[DFT-r2SCAN] Cr2AlB2 (Cmmm): highest vibration at Γ, without the longitudinal shift = 880 cm⁻¹, lowest optical vibration = 274 cm⁻¹, root-mean-square frequency of the vibrations = 457 cm⁻¹